CuZrO3 (P-1); r2SCAN meta-GGA; unit cell volume (80 atoms): 898.4 Å³
TlPbTeCl (R3m, no. 160); rSCAN; conventional cell volume (hexagonal axes): 415.7 Å³; number of atoms in the cell: 12
K₂CuIn₃Se₆ (C2/c, no. 15); r2SCANh; volume of the conventional unit cell (96 atoms): 2822 Å³
KAgH3 (I4/mmm); r2SCAN meta-GGA; cell volume (Z = 4): 270.6 Å³; volume per atom: 13.53 Å³
MnPtNi (P3m1, no. 156); DFT (PBEsol) (remark: not the ground state); unit-cell volume (3 atoms): 39.26 Å³; volume per atom: 13.09 Å³
MoAu₂Cu (P4/mmm, no. 123); DFT (PBEsol); volume of the conventional unit cell: 60.12 Å³; number of formula units Z: 1; volume per atom: 15.03 Å³
Ca₃Fe₂TiO₈ (P2₁, no. 4); r2SCAN+U; conventional cell volume (28 atoms): 336.8 Å³; volume per atom: 12.03 Å³
Pd₃HgH (Pm3̄m, no. 221); r2SCAN meta-GGA; volume of the unit cell: 66.80 Å³; number of formula units Z: 1
manganese monoselenide (Cmc2₁, no. 36); r2SCANh; unit cell volume: 203.7 Å³; number of atoms in the cell: 8; volume per atom: 25.46 Å³
CdZn₃S₃Se (Pm, no. 6); Stillinger-Weber (force field); unit cell volume (8 atoms): 174.8 Å³
InGa6As5Sb2 (Imm2); HSEsol; unit cell volume (Z = 2): 688.7 Å³
barium aluminum sulfide (I422, no. 97); HSE06 hybrid DFT; unit cell volume (Z = 2): 360.9 Å³
V₂MoAl (P4₂/mmc, no. 131); r2SCAN meta-GGA; unit cell volume: 113.8 Å³; number of formula units Z: 2
CuMn₂Te₄ (Fd3̄m, no. 227); r2SCAN meta-GGA; unit cell volume (Z = 8): 1444 Å³
La2Pt2Cd (P4/mbm); r2SCAN meta-GGA; unit cell volume (Z = 2): 247.0 Å³
terbium orthovanadate (I4₁/amd, no. 141); r2SCAN+D4; unit cell volume (Z = 4): 320.2 Å³
CePd₂Ga₃ (P6/mmm, no. 191); r2SCAN meta-GGA; unit cell volume: 107.6 Å³; number of formula units Z: 1; volume per atom: 17.94 Å³
tetragonal strontium titanium trioxide (I4/mcm, no. 140); DFT (PBEsol); volume of the unit cell (20 atoms): 235.2 Å³
RbYIn₂I₆ (R3, no. 146); DFT (PBEsol); unit cell volume (hexagonal axes, 30 atoms): 1365 Å³
Ti3Rh2Cu2Al (Pmm2); r2SCAN meta-GGA; unit cell volume (8 atoms): 116.7 Å³
MoPtCu (P6̄m2, no. 187); r2SCAN+SOC; unit-cell volume (Z = 1): 42.13 Å³
PdPtSn₈ (C222, no. 21); PET-OMat-S (machine-learned potential); unit-cell volume: 497.8 Å³; number of atoms in the cell: 20
CsPbSb (P3m1, no. 156); r2SCAN meta-GGA; unit cell volume (Z = 1): 130.3 Å³
Ba₂Pd₃P (Pmm2, no. 25); PET-OMat-S (machine-learned potential); unit cell volume (Z = 1): 156.2 Å³; volume per atom: 26.04 Å³
bcc iridium; PET-OMat-S (machine-learned potential); unit cell volume: 30.15 Å³; number of atoms in the cell: 2
FrCuF₃ (P4/mbm, no. 127); r2SCAN meta-GGA; cell volume (10 atoms): 175.1 Å³
LuHfSbO₆ (P312, no. 149); r2SCAN meta-GGA; unit cell volume: 115.7 Å³; number of atoms in the cell: 9
LaCo₂Ga₂ (P4/nmm, no. 129); DFT (PBE); unit cell volume (Z = 2): 173.9 Å³; volume per atom: 17.39 Å³
LiCuZn₂ (Immm, no. 71); r2SCAN+SOC; conventional cell volume: 101.9 Å³; number of formula units Z: 2
Ca₂ScIn₉ (I4/mmm, no. 139); r2SCAN meta-GGA; unit cell volume (48 atoms): 1176 Å³
C₁₄H₁₁ClF₃N (P1̄, no. 2); r2SCAN+rVV10; unit cell volume (Z = 2): 606.6 Å³
stannic selenide (I4̄2d, no. 122); r2SCAN+rVV10; unit cell volume: 365.6 Å³; number of atoms in the cell: 12